{"compound": "Ba3O", "space_group": "Cmme", "method": "r2SCAN+rVV10", "conventional cell volume (Z = 4) [Å³]": 866.2, "volume per atom [Å³]": 54.14}
{"compound": "vanadium diarsenide", "space_group": "C2/m, #12", "method": "r²SCAN", "unit cell volume (Z = 4) [Å³]": 192.1}